Computed values

r²SCAN run on EuTaO4 in P2/c finished: vibrational entropy at 50 K = 8.4 J/(mol K), vibrational entropy at 100 K = 31.8 J/(mol K), vibrational entropy at 200 K = 81.6 J/(mol K), vibrational entropy at 298 K = 123.0 J/(mol K), vibrational entropy at 600 K = 213.0 J/(mol K), vibrational entropy at 1000 K = 286.2 J/(mol K)